Simulation summary

Q: What does r²SCAN give for NaRh<sub>2</sub>NbO<sub>6</sub> in No. 176?
A: The volume is 11.4 A^3/atom.

Q: What does r²SCAN give for Hg7In in Fm-3m?
A: The ρ<sub>calc</sub> is 11.80 g cm⁻³, the signed distance to the hull of all other phases (positive above) is 8 meV per atom, the cohesive energy E<sub>c</sub> is 0.71 eV/atom and the D(E<sub>F</sub>) is 0.18 per eV per atom.

Q: What does r²SCAN give for Sr<sub>2</sub>AgAl<sub>7</sub> in No. 99?
A: The elastic stiffness constant C<sub>11</sub> is 105 GPa, the elastic stiffness constant C<sub>12</sub> is 37.6 GPa, the elastic stiffness constant C<sub>13</sub> is 39.2 GPa, the elastic stiffness constant C<sub>33</sub> is 118 GPa, the elastic stiffness constant C<sub>44</sub> is 48.4 GPa and the elastic stiffness constant C<sub>66</sub> is 41.0 GPa.

Task: estimate the HSE06 + SOC result for the interface of AlAs with AlAsP (P content 25%), coherently strained to (001)-oriented GaAs.
Answer: barrier height for electrons going from the first layer to the second layer -0.120 eV, barrier height for holes going from the first layer to the second layer 0.089 eV, calculated band gap of the first layer 1.971 eV and calculated band gap of the second layer 1.941 eV

Task: estimate the r²SCAN result for the (100) surface plane of Sr<sub>2</sub>MgAu<sub>4</sub>Al<sub>3</sub> in No. 115 (terminated by SrMgAu<sub>2</sub>Al over SrAu<sub>2</sub>Al<sub>2</sub>).
Answer: work function φ 3.56 eV

Q: What does r²SCAN + SOC give for Na<sub>2</sub>PtTeO<sub>6</sub> in No. 163?
A: The VB spin splitting is 0.00 meV, the linear-in-k valence-band spin-splitting parameter is 0.00 eV Å, the CB spin splitting is 0.00 meV and the spin-splitting parameter α of the conduction band is 0.00 eV Å.

Q: What does r²SCAN+U give for CuCoInO<sub>4</sub> in No. 91?
A: The E<sub>f</sub> is -1.25 eV/atom.

Task: estimate the HSE06 result for Sc<sub>7</sub>ZrV<sub>7</sub>O<sub>29</sub>(CO<sub>3</sub>) in No. 8.
Answer: signed distance to the hull of all other phases (positive above) 25 meV per atom

Task: estimate the r²SCAN result for MgCuP in No. 186.
Answer: shear modulus of elasticity 45.2 GPa, elastic modulus (E) 117 GPa, Poisson's ratio 0.30, ρ<sub>calc</sub> 4.43 g cm⁻³, bulk modulus 93.3 GPa and elastic anisotropy index Aᵁ 0.22

Q: What does r²SCAN with HSE06 band edges give for germanium incorporated on the arsenic sublattice in LiAsF<sub>6</sub> in No. 148 (optimal growth conditions for forming the defect) (remark: further charges may be stable)?
A: The formation energy with the Fermi level at midgap is 0.05 eV.

Q: What does r²SCAN give for YMg<sub>5</sub>Pd<sub>6</sub> in No. 10?
A: The volume is 16.8 A^3/atom.

Q: What does r²SCAN+D3(BJ) give for Hf2SnS6 in P-3m1 (at 0.5 GPa)?
A: The lowest zone-center optical phonon frequency (negative if imaginary) is 21.56 cm-1.

Task: estimate the HSE06 result for Cu3Co9O16 in R3m.
Answer: calculated energy gap 0.00 eV

Task: estimate the GFN1-xTB (tight binding) result for 3R-WS<sub>2</sub> (strained +2.25% in shear between [11-20] and [0001]) (remark: doubtful: it relaxed to a cell whose proportions differ from the given one's by over 8%).
Answer: lowest zone-center optical phonon frequency (negative if imaginary) 309.3 cm-1

Task: estimate the r²SCAN result for the (112) surface plane of Ba<sub>3</sub>SiO<sub>5</sub> in No. 140 (terminated by a half layer of Ba over O, from the bulk band edges).
Answer: surface electron affinity -1.56 eV

Q: What does r²SCAN give for CdZn<sub>2</sub>S<sub>3</sub> in No. 44 (temperature: 300)?
A: The largest principal value of the r2SCAN BTE lattice thermal conductivity tensor at 300 K is 13.91 W/m·K, the average lattice thermal conductivity κ<sub>L</sub> at 300 K without isotope scattering (Boltzmann transport equation, r2SCAN) is 13.71 W/m·K, the τ<sub>4ph</sub>⁻¹/τ<sub>tot</sub>⁻¹ for heat-carrying modes (r2SCAN-BTE, T = 300 K) is 17.5 %, the phonon mean free path at 50% cumulative lattice thermal conductivity at 300 K (BTE, r2SCAN) is 201.3 nm, the a-axis lattice thermal conductivity at 300 K (r2SCAN, phonon BTE) is 13.91 W/m·K and the κ<sub>lat</sub>,b (300 K, BTE, r2SCAN) is 11.91 W/m·K.